Calculated properties

Q: What does DFT (r2SCAN) give for SmAgSi (P-62m)?
A: The unit cell volume is 188.1 Å³, the number of formula units Z is 3 and the volume per atom is 20.90 Å³.

Q: What does PET-OMat-S (machine-learned potential) give for IrN2 (P21/c)?
A: The unit cell volume is 112.4 Å³ and the number of formula units Z is 4.

Task: estimate the hybrid DFT (HSE06) result for YCo3NiSn (P2/m).
Answer: unit-cell volume (Z = 1) 99.77 Å³

Task: estimate the PET-OMat-S (machine-learned potential) result for Mn<sub>4</sub>GaAlN<sub>2</sub> (P-6m2).
Answer: volume of the conventional unit cell 87.73 Å³, number of atoms in the cell 8 and volume per atom 10.97 Å³

Task: estimate the r2SCAN+SOC result for TiWB (Cmcm).
Answer: volume of the unit cell (12 atoms) 147.1 Å³

Q: What does MACE-MPA-0 (machine-learned potential) give for Hg-1223 (HgBa<sub>2</sub>Ca<sub>2</sub>Cu<sub>3</sub>O<sub>8</sub>)?
A: The volume of the unit cell is 247.4 Å³, the number of formula units Z is 1 and the volume per atom is 15.46 Å³.

Q: What does CHGNet 0.3.0 (machine-learned potential) give for Sr<sub>2</sub>GaVO<sub>6</sub> (Fm-3m)?
A: The cell volume V (Z = 4) is 473.6 Å³.

Task: estimate the DFT (PBEsol) result for Ba<sub>2</sub>SnTiO<sub>6</sub> (Amm2).
Answer: cell volume (Z = 2) 269.5 Å³ and volume per atom 13.47 Å³

Task: estimate the PET-MAD-S 1.6 (machine-learned potential) result for YGa<sub>2</sub>ScN<sub>4</sub> (P3m1).
Answer: volume of the conventional unit cell 110.3 Å³ and number of atoms in the cell 8

Task: estimate the rigid-ion Morse (force field) result for SnGeSi<sub>2</sub>O<sub>8</sub> (Pmmm).
Answer: unit cell volume 114.2 Å³ and number of atoms in the cell 12

Task: estimate the DFT (PBEsol) result for Rh<sub>4</sub>Co (I4/m).
Answer: conventional cell volume (Z = 2) 129.7 Å³

Q: What does DFT (r2SCAN) give for ScIrS<sub>3</sub> (Pnma)?
A: The unit cell volume (20 atoms) is 347.0 Å³.